Simulation summary

Task: estimate the r²SCAN+rVV10 result for P4/mbm Mo3B2(100) on Pbcn Rh2S3(100) (remark: this method failed a lab check: work of separation).
Answer: work of separation 3.48 J/m²

Task: estimate the r²SCAN+rVV10 result for Y6WO12(01-12) [R-3] with a CaF2(110) [Fm-3m] overlayer.
Answer: work of separation 1.56 J/m², shortest nearest-neighbour distance across the interface 2.24 Å and dipole potential step across the interface 0.726 eV

Task: estimate the r²SCAN+rVV10 result for orthorhombic perovskite-structured CaSnO3(001) with a Sn(100) overlayer (remark: this method failed a lab check: a work of adhesion's change between two substrates).
Answer: work of separation 1.05 J/m², work of adhesion (lesser of the work of separation and twice the metal surface energy) 1.05 J/m² and wetting angle θ 39 °

Q: What does r²SCAN+rVV10 give for NiSi(111) [Pnma] with a Sb(0001) [R-3m] overlayer?
A: The work of separation is 1.51 J/m², the shortest nearest-neighbour distance across the interface is 2.39 Å and the work function difference (Sb minus NiSi) is -0.129 eV.

Task: estimate the r²SCAN+rVV10 result for Pm-3m LaB6(111) on Fm-3m LaMg3(110).
Answer: work of separation 1.59 J/m², shortest nearest-neighbour distance across the interface 2.37 Å and work function difference (LaB6 minus LaMg3) 0.130 eV

Q: What does r²SCAN+rVV10 give for X1 oxyorthosilicate-structured La2SiO5(−101) with a Rh(001) overlayer (remark: this method failed a lab check: a work of adhesion's change between two substrates)?
A: The work of separation is 1.39 J/m², the work of adhesion (lesser of the work of separation and twice the metal surface energy) is 1.39 J/m² and the wetting angle θ is 123 °.

Task: estimate the r²SCAN+rVV10 result for MgO(100) [Fm-3m] with a FePd(001) [P4/mmm] overlayer (remark: this method failed a lab check: work of separation).
Answer: work of separation 0.926 J/m²

Q: What does r²SCAN+rVV10 give for Cu2ZnGeS4(110) [I-42m] with a LaGaO3(100) [Pnma] overlayer, lattice match 2?
A: The work of separation is 0.790 J/m², the shortest nearest-neighbour distance across the interface is 1.92 Å and the dipole potential step across the interface is -0.308 eV.

Task: estimate the r²SCAN+rVV10 result for Nb2O5(100) [C2/c] with a Ti2GaC(0001) [P6_3/mmc] overlayer (remark: this method failed a lab check: work of separation).
Answer: work of separation 4.66 J/m²

Q: What does r²SCAN+rVV10 give for P63/mmc Mg(10-11) on I-42d CuPN2(110) (remark: this method failed a lab check: work of separation)?
A: The work of separation is 2.23 J/m².

Q: What does r²SCAN+rVV10 give for KN3(001) [I4/mcm] with a NdTe(100) [Fm-3m] overlayer (remark: this method failed a lab check: work of separation)?
A: The work of separation is 0.448 J/m².

Task: estimate the r²SCAN+rVV10 result for PbSe(110) [Fm-3m] with a NiGe(101) [Pnma] overlayer (remark: this method failed a lab check: work of separation).
Answer: work of separation 1.24 J/m²

Task: estimate the r²SCAN+rVV10 result for ScAl3(100) [Pm-3m] with a Ca(100) [Fm-3m] overlayer, lattice match 2.
Answer: work of separation 1.62 J/m², shortest nearest-neighbour distance across the interface 2.97 Å and work function difference (Ca minus ScAl3) -1.61 eV

Q: What does r²SCAN+rVV10 give for R-3m Sb(0001) on R3m GeTe(11-20) (remark: this method failed a lab check: work of separation)?
A: The work of separation is 0.34 J/m².

Q: What does r²SCAN+rVV10 give for Fd-3m Ti2C(100) on Fm-3m Al(100)?
A: The work of separation is 2.97 J/m², the shortest nearest-neighbour distance across the interface is 2.06 Å and the work function difference (Ti2C minus Al) is -0.414 eV.

Task: estimate the r²SCAN+rVV10 result for P-6m2 WC(10-10) on Fm-3m ScB12(110).
Answer: work of separation 4.35 J/m², shortest nearest-neighbour distance across the interface 1.58 Å and work function difference (WC minus ScB12) 0.57 eV

Task: estimate the r²SCAN+rVV10 result for BAs(111)B [F-43m] with an InSe(0001) [R3m] overlayer.
Answer: work of separation 0.234 J/m² and shortest nearest-neighbour distance across the interface 3.63 Å

Q: What does r²SCAN+rVV10 give for MoSe2(0001) [P6_3/mmc] with a ThS2(001) [Pnma] overlayer?
A: The work of separation is 0.383 J/m², the shortest nearest-neighbour distance across the interface is 3.21 Å and the dipole potential step across the interface is 0.802 eV.

Q: What does r²SCAN+rVV10 give for andalusite-structured Al2SiO5(101) with a Pd(111) overlayer (remark: this method failed a lab check: a work of adhesion's change between two substrates)?
A: The work of separation is 0.82 J/m², the work of adhesion (lesser of the work of separation and twice the metal surface energy) is 0.82 J/m² and the wetting angle θ is 125 °.

Q: What does r²SCAN+rVV10 give for SrAl4O7(100) [C2/c] with a NiAl(111) [Pm-3m] overlayer (remark: this method failed a lab check: work of separation)?
A: The work of separation is 0.93 J/m².

Q: What does r²SCAN+rVV10 give for WC(10-11) [P-6m2] with a MoB2(10-14) [R-3m] overlayer?
A: The work of separation is 4.92 J/m², the shortest nearest-neighbour distance across the interface is 2.18 Å and the work function difference (MoB2 minus WC) is 0.70 eV.

Q: What does r²SCAN+rVV10 give for InGaP2(112) [P-4m2] [zincblende (110)] with a MoS2(0001) [P6_3/mmc] overlayer?
A: The work of separation is 0.270 J/m², the shortest nearest-neighbour distance across the interface is 3.25 Å and the dipole potential step across the interface is 0.0613 eV.

Q: What does r²SCAN+rVV10 give for bilayer CuC6N6H4O2?
A: The work of separation is 0.269 J/m², the interlayer sliding stiffness is 11.0 GPa/nm and the vertical gap between the layers' outermost atomic centres is 1.432 Å.

Q: What does r²SCAN+rVV10 give for YOF(0001) [R-3m] with a CaO(100) [Fm-3m] overlayer?
A: The work of separation is 0.635 J/m², the shortest nearest-neighbour distance across the interface is 2.31 Å and the dipole potential step across the interface is -0.813 eV.

Q: What does r²SCAN+rVV10 give for Bi2O2Se(101) [I4/mmm] with a SnS(100) [Pnma] overlayer?
A: The work of separation is 0.504 J/m², the shortest nearest-neighbour distance across the interface is 2.21 Å and the dipole potential step across the interface is 0.824 eV.

Q: What does r²SCAN+rVV10 give for SrHfO3(010) [Pnma] with an YSi2(001) [I4_1/amd] overlayer (remark: this method failed a lab check: work of separation)?
A: The work of separation is 1.28 J/m².

Task: estimate the r²SCAN+rVV10 result for P6422 TaSi2(10-10) on Pm-3m SrTiO3(110) (remark: this method failed a lab check: work of separation).
Answer: work of separation 1.95 J/m²

Q: What does r²SCAN+rVV10 give for NdSb(100) [Fm-3m] with a Ru(0001) [P6_3/mmc] overlayer?
A: The work of separation is 2.54 J/m², the shortest nearest-neighbour distance across the interface is 2.70 Å and the work function difference (Ru minus NdSb) is 1.22 eV.

Q: What does r²SCAN+rVV10 give for Mg(0001) on Ta-ended Ta2AlC(0001) (211 MAX structure)?
A: The work of separation is 3.14 J/m², the work of adhesion (lesser of the work of separation and twice the metal surface energy) is 1.33 J/m², the wetting angle θ is 0 ° and the vertical distance across the interface is 2.45 Å.

Q: What does r²SCAN+rVV10 give for Fm-3m NdSb(100) on I4/mcm KN3(112) (remark: this method failed a lab check: work of separation)?
A: The work of separation is 0.579 J/m².

Task: estimate the r²SCAN+rVV10 result for bilayer ReAg2Cl6.
Answer: work of separation 0.24 J/m², interlayer sliding stiffness 18.6 GPa/nm and vertical gap between the layers' outermost atomic centres 2.780 Å

Task: estimate the r²SCAN+rVV10 result for HgCdTe2(112) [P-4m2] [zincblende (110)] with a ZnSnSb2(110) [I-42d] overlayer, lattice match 4.
Answer: work of separation 0.92 J/m², smallest atom-to-atom distance between the two slabs 2.66 Å and potential energy step across the interfacial dipole layer -0.06 eV